First-principles data

formula  symmetry  system  functional  result
okayamalite (Ca2SiB2O7)  -  lanthanum-on-calcium substitution (La_Ca)  r2SCAN with HSE06 band edges  PL FWHM (300 K, hole capture, initial charge -1) 0.89 eV
Fr5AgO2Se  P4/mmm  -  r2SCAN+rVV10  EFG Vzz (Ag) -27.3 ×10²¹ V/m²; EFG asymmetry parameter η at the Ag site 0.00; EFG Vzz (O) 8.95 ×10²¹ V/m²; EFG asymmetry parameter η at the O site 0.00; size of the O NMR quadrupolar coupling CQ 5.54 MHz; position of the highest-frequency peak in the oxygen NQR spectrum 1.66 MHz
monoclinic AlCaH5  P2_1/c, #14  -  HSE06  calculated minimum vertical gap between the valence and conduction bands 3.99 eV; calculated band-gap energy (incl. SOC) 3.62 eV
tetragonal BeSiN2  P-4m2, #115  -  r2SCAN  total magnetic moment per atom 0.00 μB/atom